Calculated properties

PBE predicts that NZP-type RbTi2(PO4)3 has a unit cell volume (hexagonal axes) of 1468 Å³ and a number of formula units Z of 6. r2SCAN+rVV10 predicts that MnNbS4 in C2/m has a cell volume of 232.8 Å³ and a number of atoms in the cell of 12. r2SCAN predicts that K2HfO3 in P6_3/mcm, #193 has a cell volume of 362.9 Å³, a number of formula units Z of 4 and a volume per atom of 15.12 Å³. r2SCAN+U predicts that Tl2CrSnF6 in Pmmn has a conventional cell volume (20 atoms) of 371.6 Å³. r2SCAN predicts that Sc5ZrCu4 in P4mm has a volume of the unit cell (10 atoms) of 184.5 Å³. PBE gives L12 Cu3Pt a unit cell volume (4 atoms) of 52.18 Å³. PBEsol gives rhombohedral LaCuO3 a unit-cell volume (hexagonal axes) of 338.1 Å³ and a number of formula units Z of 6. r2SCAN gives InAl2F9 in P-3c1 a volume of the conventional unit cell (Z = 2) of 283.7 Å³. HSE06 predicts that Si3GeN4 in Pm has a volume of the unit cell (8 atoms) of 103.4 Å³. r2SCAN predicts that CoNiPd in Imm2, #44 has a volume of the unit cell of 73.38 Å³ and a number of formula units Z of 2. LDA gives ZnCd2Te3 in P3m1, #156 a cell volume of 366.8 Å³, a number of formula units Z of 2 and a volume per atom of 30.56 Å³. r2SCAN gives La2Rh6P in Fm-3m, #225 a unit cell volume (Z = 4) of 620.6 Å³.